Simulation summary

## MgSiN2 (P3m1)
SevenNet-0 (machine-learned potential) results
unit-cell volume: 44.72 Å³
number of atoms in the cell: 4

## IrMo6Si (No. 200)
PBE results
unit-cell volume: 121.4 Å³
number of atoms in the cell: 8

## TiMo2C3 (P-6m2)
r²SCAN results
unit-cell volume (Z = 2): 122.0 Å³

## NiSeTl (No. 12)
HISS results
unit-cell volume (12 atoms): 277.1 Å³

## Ga2KNb6Sb4Sn2 (No. 191)
r2SCAN+rVV10 results
unit-cell volume: 384.6 Å³
number of atoms in the cell: 15
volume per atom: 25.64 Å³

## CdZn2HgSe2Te2 (Cmm2)
PBE results
unit-cell volume: 476.0 Å³
number of formula units Z: 2

## neon (No. 225)
r2SCAN+D3(BJ) results
remark: doubtful: two programs disagree under rVV10
unit-cell volume: 69.15 Å³
number of atoms in the cell: 4

## MgHg3S2Se2 (R-3m)
PET-OMAD-S (machine-learned potential) results
unit-cell volume (hexagonal axes): 500.1 Å³
number of formula units Z: 3

## Egyptian blue (calcium copper silicate)
r2SCAN+U results
unit-cell volume (Z = 4): 809.6 Å³

## PPd2 (No. 36)
HSEsol results
unit-cell volume (24 atoms): 335.6 Å³

## Au3Ca2GeZn4 (No. 115)
r²SCAN results
unit-cell volume (10 atoms): 197.0 Å³

## Hg2MgTe4Zn (No. 82)
HSE06 results
unit-cell volume: 531.6 Å³
number of atoms in the cell: 16